{"compound": "BaCrO₃", "space_group": "P4/mmm, #123", "method": "r²SCAN+rVV10", "cell volume V (10 atoms) [Å³]": 118.9}
{"compound": "La2Ir2AlGa2", "space_group": "Cm", "method": "PBEsol", "conventional cell volume (Z = 2) [Å³]": 281.9, "volume per atom [Å³]": 20.14}
{"compound": "Sc₂In₄O₉", "space_group": "P3̄c1, #165", "method": "r²SCAN+rVV10", "conventional cell volume (Z = 2) [Å³]": 369.6}
{"compound": "CaHfAsBr", "space_group": "Pmm2", "method": "PBEsol", "volume of the conventional unit cell [Å³]": 89.49, "number of atoms in the cell": 4, "volume per atom [Å³]": 22.37}
{"compound": "3C-silicon carbide", "space_group": "F4̄3m, #216", "method": "revTPSS", "conventional cell volume [Å³]": 82.69, "number of atoms in the cell": 8}
{"compound": "HfGa₂", "space_group": "Imma, #74", "method": "r2SCAN", "cell volume V [Å³]": 204.1, "number of formula units Z": 4}
{"compound": "In₂NSb", "space_group": "R3m, #160", "method": "PBEsol", "conventional cell volume (hexagonal axes, 12 atoms) [Å³]": 280.8}
{"compound": "Li₂InRhO₄", "space_group": "P2/m, #10", "method": "r2SCAN", "cell volume (8 atoms) [Å³]": 80.80}